Calculated properties

SrCa3B16O28 (Pm) by r2SCAN → magnetic moment 0.00 μB per atom
rhombohedral Pt2Li3 (R-3m) by r2SCAN → volume 14.4 Å³ per atom
DyNiSb (F-43m) by PBE → density 8.88 g/cm³, energy above competing phases -119 meV/atom
TaNbP2 (P4/mmm) by PET-OMAD-S (machine-learned potential) (remark: without LO-TO splitting) → highest zone-center phonon 371 cm⁻¹